crystal  space group  system  method  mean atomic volume [Å³ per atom]
Sn2Ge6Se3STe4  Pm, #6  -  PET-OMat-S (machine-learned potential)  27.1
Cd2ZnTe2Se  Cmc2_1, #36  -  r2SCAN+rVV10  30.1
Mg4Pd5Cu  P4/mmm, #123  -  r2SCAN  15.1
NbNiAuZn  P4mm, #99  -  r2SCAN  14.6
Cu2NiSiSe2Te2  C2  -  PET-OMat-S (machine-learned potential)  23.0
Cs3H2F  Immm, #71  external pressure of 1.5 GPa  HSEsol+SOC  26.5
Mg2HgZn2O5  R3m  at 3 GPa  optPBE-vdW  13.0
Ni2RhS4  Imma, #74  -  r2SCAN  15.5
Ca3P2  R-3c, #167  -  r2SCAN  29.0
C8H8Cl4N4Zn  Cmcm  -  r2SCAN+rVV10  11.8
TiMo2S2Se4  P3m1, #156  uniaxially strained by -3% along [1-100]  r2SCAN+D3(BJ)  20.1
Y4Ir3Au  P4/mmm  +3% uniaxial strain along [100]  MACE-MPA-0 (machine-learned potential)  21.3